- C16H14Cl2Cu2N2O2 (space group P2_1/c, No. 14): r2SCAN+rVV10 hole mass (along b) 3.5 m_e, hole mass (along c) 14 m_e
- C4H18CaCl2O8 (space group C2/c, No. 15): r2SCAN+rVV10 hole mass (at 7° from a) 8.9 m_e, hole mass (at 7° from the normal to the ab plane) 34 m_e, hole mass (along b) 36 m_e
- ordered Cs0.25Na0.5Li0.25F (space group Cmcm, No. 63): r2SCAN hole mass (along c) 2.3 m_e
- BaSiS3 (space group C2/c): r2SCAN+rVV10 hole mass (at 8° from the normal to the ab plane) 1.0 m_e, hole mass (along b) 2.5 m_e, hole mass (at 8° from a) 2.9 m_e